* orthorhombic MgAuO$_2$ in Cmmm, orthorhombic: r2SCAN volume 12.0 Å³/atom
* NbRh/c-BN(001) metal-semiconductor junction: r2SCAN with HSE06 band edges (remark: this method failed its lab check) electron barrier 3.18 eV, hole barrier 2.60 eV
* tetragonal vanadium antimonate in I4$_1$md, tetragonal: r2SCAN mean spins with what they induce (V) 2 μB
* monoclinic NbVTe$_4$ in P2/m, monoclinic: r2SCAN+rVV10 nearest neighbours (V–Te) 2.69 Å, nearest neighbours (Nb–Te) 2.77 Å
* rhombohedral cesium hexafluorobromate in R-3m, rhombohedral, under biaxial strain of +1.5% in the (11-20) plane: HSE06 calculated smallest direct gap 5.340 eV
* tetragonal K$_3$InI$_4$ in I4/mmm, tetragonal, uniaxial [100] strain of +1%: r2SCAN energy relative to the unstrained cell 0.418 meV/atom, uniaxial stress, positive in tension 0.295 GPa
* tetragonal nickel niobate in P4$_2$/mnm, tetragonal: r2SCAN+U energy above hull 30 meV/atom, density 5.55 g/cm³
* tetragonal Ca$_2$Rh$_3$ZnAs$_4$ in P-4m2, tetragonal: r2SCAN nearest neighbours (Rh–As) 2.44 Å, nearest neighbours (Zn–As) 2.56 Å, nearest neighbours (Ca–As) 3.23 Å
* Zr11VO24 in Pmm2: r2SCAN+U magnetisation 0.029 T
* HgGa4As4S in R3m, at 300 K: r2SCAN frequency below which heat is carried in 100 nm grains (50%) 81 cm-1, frequency below which heat is carried in 100 nm grains (90%) 152 cm-1
* Ba7Ir(BO3)6 in R-3, 193Ir Mössbauer spectrum: r2SCAN isomer shift against Ir metal (Ir) -1.42 mm/s
* Ca2MgAg3 in P63/mmc: r2SCAN formation energy -0.25 eV/atom
* monoclinic RbSiH in P2$_1$/m, monoclinic: r2SCAN+rVV10 calculated band gap 1.02 eV
* monoclinic ordered WS$_{1.5}$Te$_{0.5}$ in P2/m, monoclinic, nanosheet, 2-layer: rev-vdW-DF2 cleavage energy 0.46 J/m2
* monoclinic Pt$_3$Si in P2$_1$/m, monoclinic: r2SCAN shear modulus 50.1 GPa, Young's modulus 139 GPa, Poisson ratio 0.39, density 17 g/cm³, hydrostatic bulk modulus 206 GPa, universal anisotropy index 0.94; vs expt.: Pt3Si (α, low-temperature, GePt3 type, C2/m): density = 17.56 g/cm³
* full-Heusler Ru$_2$TiSn, In$_\text{Sn}$: r2SCAN with HSE06 band edges (remark: Its formation energy is below zero at every Fermi level, so either the crystal takes up this defect in bulk, or a competing phase that would limit it isn't listed) transition level above valence band (0/-1) 0.00 eV, transition level below conduction band (0/-1) 0.67 eV